Simulation summary

r2SCAN+rVV10 predicts that Tl3La3HfS8 (R-3m) has an energy above hull of 63 meV/atom, a cohesive energy of 5.13 eV/atom, a density of 5.55 g/cm³ and a formation energy with spin-orbit coupling of -1.696 eV/atom.
r2SCAN+U gives La3Al2CrO9 (P-3m1) an energy above hull of 16 meV/atom and a density of 6.64 g/cm³.